Computed values

According to MEAM (force field), wurtzite aluminum nitride (shear strain of +1.5% between the [1-100] and [11-20] directions) has an energy relative to the unstrained cell of 0.459 meV/atom and a shear stress of 0.942 GPa.
At the r²SCAN level, the (10-10) In2GaN3 surface (P-3m1) (8.3-Å-thick slab) shows a mean distance to the nearest neighbour of 2.129 Å, a distance between the film's outermost nuclei of 7.366 Å and a shortest distance between two atoms of 1.930 Å.
According to r²SCAN, Hf5Rh4Pd (P4/mmm) has a mean Bader charge (Hf) of 1.61 e, a mean Bader charge (Rh) of -1.63 e and a mean Bader charge (Pd) of -1.51 e.
At the r²SCAN level, Ba2Cu2Cd2S5 (C2/m) shows a static dielectric constant of 14.6.
At the MS2 level, NiCr2O4 (Fd-3m) (remark: in the listed cell's axes, as a mean over any domains of the calculated Imma structure) shows an elastic constant C11 of 260 GPa, an elastic constant C12 of 162 GPa, an elastic constant C13 of 162 GPa, an elastic constant C33 of 260 GPa, an elastic constant C44 of 79.2 GPa and an elastic constant C66 of 79.2 GPa. Experimentally, it has a C11 of 252 GPa (spinel), a C12 of 140 GPa (spinel) and a C44 of 83.5 GPa (spinel).
At the r²SCAN level, K3NaV2O7 (C2/m) shows an energy above hull of 0.0 meV/atom, a cohesive energy of 5.00 eV/atom and a density of 2.82 g/cm³.
At the r²SCAN level, Hf3CTe (Cmcm) shows a states at Fermi level with spin-orbit coupling of 0.27 per eV per atom.
According to r2SCAN+rVV10, C16H14Cl3N3O (P-1) has an electron effective mass of 5.60 m_e.
According to r2SCAN+U, MnAlO3 (P-1) has a mean phonon frequency (Mn) of 284 cm-1, a mean phonon frequency (Al) of 411 cm-1 and a mean phonon frequency (O) of 490 cm-1.
According to r²SCAN, La3Ni4Zn7 (C2/m) has an interband ε2 (3 eV) of 12 and an interband ε2 (5 eV) of 5.9.
According to r2SCAN+rVV10, amorphous yttrium zirconium oxide (Zr/(Y+Zr) = 0.5) (remark: a learned potential made the glass; this method failed its lab check; its conductivities tend to be low) has a Allen-Feldman thermal conductivity at 300 K of 0.985 W/(m K) and a thermal diffusivity at 300 K of 0.405 mm²/s.
According to r2SCAN with HSE06 band edges, W2B on InGaP2(001) (remark: this method failed its lab check) has an electron barrier of 0.46 eV and a hole barrier of 1.27 eV.